At the HSE06 level, Rb2SnI3Br (Immm) shows a theoretical energy gap of 1.2 eV.
At the r2SCAN level, Sc2AlGe2 (C2/m) shows an Im ε_inter at ħω = 0.5 eV of 56, an Im ε_inter at ħω = 0.75 eV of 40, an Im ε_inter at ħω = 1 eV of 28, an Im ε_inter at ħω = 1.25 eV of 28, an Im ε_inter at ħω = 1.5 eV of 27 and an Im ε_inter at ħω = 2 eV of 20.
According to r2SCAN, BaZnSi (P63/mmc) (remark: without LO-TO splitting) has an ω_max(Γ) of 258 cm-1.
According to r2SCAN, Rh3Te8 (P21/c) has an exothermicity of reaction with solid S of 0.15 eV per S atom.
At the r2SCAN+rVV10 with HSE06 band edges level, a sulfur antisite on the cadmium site in ordered CdSe0.75S0.25 (Pmn21) (Wyck. 2a, frac. coords. 0 0.83 0.48, most defect-favoring growth limit) (remark: further charges may be stable) shows a defect formation energy at mid-gap of 2.15 eV.
At the vdW-DF-cx+U level, chromium incorporated on the germanium sublattice in α-GeTe (R3m) (doped with 12.5% chromium) shows a net magnetic moment of the simulation cell (spin only) of 4 μB and a maximum atom-resolved spin moment of 4.101 μB.
At the HISS level, ordered WS0.5Se1.5 (P3m1) shows a theoretical width of the largest electronic gap close to E_F of 1.249 eV and a theoretical E_LUMO − E_HOMO of 1.249 eV.
At the r2SCAN level, ScCo2BC (Cmcm) shows an occupied C 2p band center relative to the Fermi level of -4.46 eV.
At the r2SCAN level, Cu3(PO4)F3 (R3) shows an elastic shear modulus of 15.6 GPa, an E-modulus of 41.7 GPa, a Poisson's ratio ν of 0.34, a ρ_calc of 3.60 g/cc, an incompressibility K of 42.0 GPa and a universal elastic anisotropy (A_U) of 3.1.
According to r2SCAN+rVV10, Y6Sb5S (C2/m) has a density of states at the Fermi level with spin-orbit coupling of 0.19 per eV per atom.
According to PBEsol+U, ZnTiF6 (Fm-3m) has a volume of 15 A^3/atom.
According to r2SCAN+rVV10 shifted to the HSE06 gap, RbCa2Cl5 (Immm) has a direct absorption edge (α = 1 μm⁻¹) of 6.53 eV, a theoretical onset energy in excess of the band gap E_g of 0.29 eV, a direct absorption edge (α = 10 μm⁻¹) of 7.30 eV, an absorption coefficient at 589 nm from direct transitions of 0.00 per μm and an ideal solar cell efficiency for a 0.5 μm thick absorber with direct absorption only of 0.0 %.
According to r2SCAN+rVV10 with HSE06 band edges, magnesium incorporated on the copper sublattice in stannite Cu2CdSiTe4 (I-42m) has a (0/1+) thermodynamic transition level above the valence band edge of 1.27 eV and a donor ionization energy (0/1+) of 0.02 eV.
At the r2SCAN+U+rVV10 level, CsMgFe2Cl8 (P-1) shows an absolute value of eQV_zz/h at the magnesium nucleus of 1.26 MHz and a highest nuclear quadrupole resonance frequency of magnesium of 0.355 MHz.
According to HSE06, Cs3Ag2CoCl9 (P-3m1) has a theoretical energy gap of 0.0 eV.
According to r2SCAN with HSE06 band edges, lithium incorporated on the zinc sublattice in AgZnPO4 (P21) (lattice site 2a (0.48 0.69 0.17), host decomposition products as atomic reservoirs) (remark: further charges may be stable) has a formation energy in the 0 charge state with the Fermi level at the valence band maximum of 0.78 eV and a formation energy in the -1 charge state with the Fermi level at the valence band maximum of 2.51 eV.